The point defect v_Hg in orthorhombic HgCd2Te2Se (space group #36) (Δμ at the growth limit of lowest defect ΔHf) was studied in r2SCAN+rVV10 with HSE06 band edges, where its energy of formation for net charge -2 with the electron chemical potential at the VBM equals 2.38 eV. Interstitial Cu in O1-NiO2 (space group P-3m1) (in equilibrium with the phases into which the crystal would decompose) was studied in r2SCAN+rVV10 with HSE06 band edges (remark: further charges may be stable), where its energy of formation for net charge +2 with the electron chemical potential at the VBM equals -2.26 eV. The point defect Li_Si in 4H-SiC (lattice site 2a (0 0 0), growth environment most favourable for its incorporation) was studied in r2SCAN with HSE06 band edges (remark: further charges may be stable), where its energy of formation for net charge 0 with the electron chemical potential at the VBM equals 5.05 eV, its energy of formation for net charge -1 with the electron chemical potential at the VBM equals 6.35 eV, its energy of formation for net charge -2 with the electron chemical potential at the VBM equals 8.11 eV and its energy of formation for net charge -3 with the electron chemical potential at the VBM equals 10.32 eV. Within r2SCAN+rVV10 with HSE06 band edges, Se on Te's site in CaTe2 (space group Pa-3) (in the growth that favours it most) (remark: further charges may be stable) is found to have an energy of formation for net charge 0 with the electron chemical potential at the VBM of 0.46 eV. Within r2SCAN with HSE06 band edges, the point defect Cr_Li in trigonal Li3DySb2 (space group #164) (2d site at (1/3, 2/3, 0.15), at the chemical potential limit minimizing the defect formation energy) is found to have an energy of formation for net charge 0 with the electron chemical potential at the VBM of 0.47 eV. The point defect Mg_In in monoclinic InGa2As3 (space group #9) (Δμ at the growth limit of lowest defect ΔHf) was studied in r2SCAN+rVV10 with HSE06 band edges, where its energy of formation for net charge 0 with the electron chemical potential at the VBM equals 0.85 eV and its energy of formation for net charge -1 with the electron chemical potential at the VBM equals 0.87 eV. Ca vacancy in breyite (CaSiO3) (space group P-1) (site 2i at 0.41 0.77 0.35, in the growth that favours it most) was studied in r2SCAN with HSE06 band edges, where its energy of formation for net charge 0 with the electron chemical potential at the VBM equals 4.70 eV, its energy of formation for net charge -1 with the electron chemical potential at the VBM equals 5.07 eV and its energy of formation for net charge -2 with the electron chemical potential at the VBM equals 7.46 eV. The point defect C_As in tetragonal CuAl3As2Se2 (space group #115) (Δμ at the growth limit of lowest defect ΔHf) was studied in r2SCAN with HSE06 band edges, where its energy of formation for net charge 0 with the electron chemical potential at the VBM equals 2.04 eV and its energy of formation for net charge -1 with the electron chemical potential at the VBM equals 2.18 eV. Within r2SCAN with HSE06 band edges, Mg on Ca's site in Ca2MgO3 (space group P-3m1) (in the growth that favours it most) is found to have an energy of formation for net charge 0 with the electron chemical potential at the VBM of 0.28 eV. The point defect F_O in triclinic La4Zr3O12 (space group #1) (lattice site 1a (0.66 0.49 0.18), growth environment most favourable for its incorporation) was studied in r2SCAN with HSE06 band edges, where its energy of formation for net charge +1 with the electron chemical potential at the VBM equals -3.92 eV, its energy of formation for net charge 0 with the electron chemical potential at the VBM equals 0.60 eV and its energy of formation for net charge -1 with the electron chemical potential at the VBM equals 5.92 eV. Within r2SCAN+rVV10 with HSE06 band edges, K on Ba's site in BaGeSiS4 (space group P21/m) (in the growth that favours it most) (remark: further charges may be stable) is found to have an energy of formation for net charge 0 with the electron chemical potential at the VBM of 1.00 eV and an energy of formation for net charge -1 with the electron chemical potential at the VBM of 1.73 eV. Y on Sr's site in rock-salt SrO (space group Fm-3m) (in the growth that favours it most) was studied in r2SCAN with HSE06 band edges (remark: further charges may be stable), where its energy of formation for net charge +1 with the electron chemical potential at the VBM equals -3.92 eV and its energy of formation for net charge 0 with the electron chemical potential at the VBM equals 0.85 eV.